DFT results

We ran r2SCAN meta-GGA on Hf3MoN4 (space group Pmm2, no. 25) and found that its theoretical density is 12.77 g/cm³, its mean NN distance is 2.227 Å, its a-axis length is 3.060 Å, its b is 5.530 Å, its unit cell dimension c is 5.284 Å and its average distance from the Mo site to its 6 nearest neighbors is 2.214 Å.
When Pb3Sn2S5 (space group R-3m, no. 166) is calculated with HSE06 hybrid DFT, the theoretical density is 6.570 g/cm³, the mean NN distance is 2.946 Å, the a-axis length is 4.177 Å, the unit cell dimension c is 51.16 Å and the average distance from the S site to its 6 nearest neighbors is 2.954 Å.
When Ca2Y4Te5Cl2 (space group R-3m) is calculated with r2SCAN+rVV10, the theoretical density is 5.11 g/cm³, the decomposition energy (negative if stable) is 37 meV atom⁻¹, the cohesive energy per atom is 4.72 eV atom⁻¹ and the DOS at EF is 0.32 per eV per atom.
When Sc2In2Te3Se (space group R3m) is calculated with r2SCAN meta-GGA, the theoretical density is 5.50 g/cm³, the cohesive energy per atom is 3.85 eV atom⁻¹ and the DOS at EF is 0.06 per eV per atom.
We ran r2SCAN meta-GGA on double perovskite Ba2MgMoO6 and found that its theoretical density is 6.15 g/cm³, its decomposition energy (negative if stable) is -38 meV atom⁻¹ and its cohesive energy per atom is 5.73 eV atom⁻¹.
We ran r2SCAN meta-GGA on BiPtS (space group P213) and found that its theoretical density is 11.28 g/cm³, its decomposition energy (negative if stable) is 58 meV atom⁻¹, its cohesive energy per atom is 3.98 eV atom⁻¹ and its DOS at EF is 0.48 per eV per atom.
We ran r2SCAN meta-GGA on Hf6ZrSnO16 (space group P-42m, no. 111) and found that its theoretical density is 7.58 g/cm³, its decomposition energy (negative if stable) is 47 meV atom⁻¹ and its cohesive energy per atom is 7.36 eV atom⁻¹.
When RbNa5Hg2 (space group Immm, no. 71) is calculated with r2SCAN meta-GGA, the theoretical density is 3.50 g/cm³, the decomposition energy (negative if stable) is 17 meV atom⁻¹, the cohesive energy per atom is 1.02 eV atom⁻¹ and the DOS at EF is 0.45 per eV per atom.
When HfTi4Te10 (space group C2/m, no. 12) is calculated with r2SCAN+rVV10, the theoretical density is 6.51 g/cm³, the decomposition energy (negative if stable) is 5 meV atom⁻¹, the cohesive energy per atom is 4.28 eV atom⁻¹ and the DOS at EF is 0.39 per eV per atom.
When Ni3GeS4 (space group Pc, no. 7) is calculated with r2SCAN meta-GGA, the theoretical density is 4.801 g/cm³, the mean NN distance is 2.158 Å, the a-axis length is 6.222 Å, the b is 7.302 Å, the unit cell dimension c is 6.128 Å and the interaxial angle β in the conventional cell is 110.5 °.
We ran r2SCAN+rVV10 on SrCdAlF7 (space group Pnma, no. 62) and found that its theoretical density is 4.52 g/cm³, its decomposition energy (negative if stable) is 22 meV atom⁻¹ and its cohesive energy per atom is 4.93 eV atom⁻¹.
When CuZnBi (space group F-43m, no. 216) is calculated with DFT (PBEsol), the theoretical density is 9.478 g/cm³, the mean NN distance is 2.679 Å, the a-axis length is 6.187 Å and the average distance from the Zn site to its 4 nearest neighbors is 2.679 Å.
We ran r2SCAN meta-GGA on La2CoSn4 (space group Amm2, no. 38) and found that its theoretical density is 7.25 g/cm³.
We ran r2SCAN+rVV10 on CdAl3Sb5 (space group P63/mmc) and found that its theoretical density is 5.48 g/cm³, its decomposition energy (negative if stable) is 257 meV atom⁻¹, its cohesive energy per atom is 2.87 eV atom⁻¹ and its DOS at EF is 0.41 per eV per atom.
When melt-quenched amorphous ZrO2-TiO2-Ta2O5-Al2O3 (21.7 mol% TiO2, 8.6 mol% Ta2O5 and 5.7 mol% Al2O3, balance ZrO2) is calculated with r2SCAN+rVV10 (remark: a learned potential made the glass), the density (d) is 5.368 g/cm³, the Young's modulus (Y) is 119.688 GPa, the mean cation coordination number is 5.912, the mean nearest-neighbour bond distance is 2.047 Å and the formation energy relative to the pure elements is -3.439 eV atom⁻¹.
We ran r2SCAN meta-GGA on ScTiRhPt (space group F-43m, no. 216) (remark: elastically unstable) and found that its theoretical density is 10 g/cm³.